Computed values

1. glassy HfO2, substitutional Au on the Hf site (Au_Hf): HSE06 (remark: this method missed its lab check; a learned potential made the glass) trap level σ over sites (vertical transition 0 → -1, energies from Ev) 0.53 eV, trap level σ over sites (vertical transition -1 → -2, energies from Ev) 0.30 eV, trap level σ over sites (vertical transition -2 → -1, energies from Ev) 0.43 eV, trap level σ over sites (vertical transition -2 → -3, energies from Ev) 0.47 eV, trap level σ over sites (vertical transition -3 → -2, energies from Ev) 0.39 eV
2. amorphous ZrSiO4, N on O's site: HSE06 (remark: this method missed its lab check; a learned potential made the glass) trap level σ over sites (vertical transition 0 → +1, energies from Ev) 0.41 eV, trap level σ over sites (vertical transition 0 → -1, energies from Ev) 0.51 eV, trap level σ over sites (vertical transition -1 → 0, energies from Ev) 0.55 eV
3. glassy Al2HfO5, substitutional C on the Al site (C_Al): HSE06 (remark: this method missed its lab check; a learned potential made the glass; only 2 of 6 sites gave a value) trap level σ over sites (vertical transition 0 → -1, energies from Ev) 0.31 eV
4. glassy Ga2O3, substitutional Mg on the Ga site (Mg_Ga): HSE06 (remark: this method missed its lab check; a learned potential made the glass) trap level σ over sites (vertical transition 0 → -1, energies from Ev) 0.24 eV
5. amorphous Zr2Al2O7, In on Al's site: HSE06 (remark: this method missed its lab check; a learned potential made the glass) trap level σ over sites (vertical transition -1 → 0, energies from Ev) 0.35 eV, trap level σ over sites (vertical transition -2 → -1, energies from Ev) 0.61 eV
6. glassy Si4N2O5, Ag at an interstitial site (Ag_i): HSE06 (remark: this method missed its lab check in oxides; a learned potential made the glass; HSE06 spreads holes too much in silica) trap level σ over sites (vertical transition +1 → 0, energies from Ev) 0.26 eV, trap level σ over sites (vertical transition 0 → +1, energies from Ev) 0.40 eV, trap level σ over sites (vertical transition 0 → -1, energies from Ev) 0.35 eV, trap level σ over sites (vertical transition -1 → 0, energies from Ev) 1.09 eV
7. glassy Si2N2O, substitutional S on the O site (S_O): HSE06 (remark: this method missed its lab check in oxides; a learned potential made the glass; only 3 of 6 sites gave a value) trap level σ over sites (vertical transition +2 → +1, energies from Ev) 0.61 eV, trap level σ over sites (vertical transition +1 → 0, energies from Ev) 0.29 eV
8. glassy SiN1.333, substitutional La on the Si site (La_Si): HSE06 (remark: this method missed its lab check in oxides; a learned potential made the glass; only 2 of 6 sites gave a value) trap level σ over sites (vertical transition 0 → -1, energies from Ev) 0.19 eV
9. glassy La2Hf2O7, substitutional Ru on the Hf site (Ru_Hf): HSE06 (remark: this method missed its lab check; a learned potential made the glass) trap level σ over sites (vertical transition +2 → +1, energies from Ev) 0.42 eV, trap level σ over sites (vertical transition +1 → 0, energies from Ev) 0.20 eV, trap level σ over sites (vertical transition 0 → +1, energies from Ev) 0.22 eV, trap level σ over sites (vertical transition 0 → -1, energies from Ev) 0.23 eV, trap level σ over sites (vertical transition -1 → 0, energies from Ev) 0.37 eV, trap level σ over sites (vertical transition -1 → -2, energies from Ev) 0.42 eV
10. glassy Y2O3, F at an interstitial site (F_i): HSE06 (remark: this method missed its lab check; a learned potential made the glass; only 3 of 6 sites gave a value) trap level σ over sites (vertical transition 0 → -1, energies from Ev) 0.22 eV
11. glassy HfSiO4, vacancy on the O site (V_O): HSE06 (remark: this method missed its lab check; a learned potential made the glass; only 6 of 12 sites gave a value) trap level σ over sites (vertical transition +2 → +1, energies from Ev) 0.17 eV
12. glassy TiO2, substitutional C on the Ti site (C_Ti): HSE06 (remark: this method missed its lab check; a learned potential made the glass; only 2 of 6 sites gave a value) trap level σ over sites (vertical transition +1 → 0, energies from Ev) 0.14 eV
13. glassy SrTiO3, N at an interstitial site (N_i): HSE06 (remark: this method missed its lab check; a learned potential made the glass) trap level σ over sites (vertical transition -3 → -2, energies from Ev) 0.21 eV
14. amorphous Nb2O5, Pb on Nb's site: HSE06 (remark: this method missed its lab check; a learned potential made the glass) trap level σ over sites (vertical transition 0 → -1, energies from Ev) 0.34 eV, trap level σ over sites (vertical transition -1 → -2, energies from Ev) 0.10 eV, trap level σ over sites (vertical transition -2 → -1, energies from Ev) 0.16 eV, trap level σ over sites (vertical transition -2 → -3, energies from Ev) 0.21 eV, trap level σ over sites (vertical transition -3 → -2, energies from Ev) 0.34 eV
15. glassy La2Si2O7, substitutional Ta on the La site (Ta_La): HSE06 (remark: this method missed its lab check; a learned potential made the glass; only 3 of 6 sites gave a value) trap level σ over sites (vertical transition +1 → 0, energies from Ev) 0.18 eV, trap level σ over sites (vertical transition 0 → -1, energies from Ev) 0.06 eV
16. amorphous Al2SiO5, Cr on Si's site: HSE06 (remark: this method missed its lab check; a learned potential made the glass; HSE06 spreads holes too much in silica) trap level σ over sites (vertical transition +1 → 0, energies from Ev) 0.43 eV, trap level σ over sites (vertical transition 0 → -1, energies from Ev) 0.64 eV, trap level σ over sites (vertical transition -1 → 0, energies from Ev) 0.71 eV, trap level σ over sites (vertical transition -2 → -1, energies from Ev) 0.67 eV
17. glassy LaAlO3, B at an interstitial site (B_i): HSE06 (remark: this method missed its lab check; a learned potential made the glass) trap level σ over sites (vertical transition +2 → +3, energies from Ev) 0.19 eV, trap level σ over sites (vertical transition +1 → +2, energies from Ev) 0.79 eV
18. glassy ZrO2, substitutional Ge on the Zr site (Ge_Zr): HSE06 (remark: this method missed its lab check; a learned potential made the glass) trap level σ over sites (vertical transition -1 → 0, energies from Ev) 0.75 eV, trap level σ over sites (vertical transition -1 → -2, energies from Ev) 0.50 eV, trap level σ over sites (vertical transition -2 → -1, energies from Ev) 0.27 eV
19. glassy WO3, substitutional P on the W site (P_W): HSE06 (remark: this method missed its lab check; a learned potential made the glass) trap level σ over sites (vertical transition 0 → -1, energies from Ev) 0.39 eV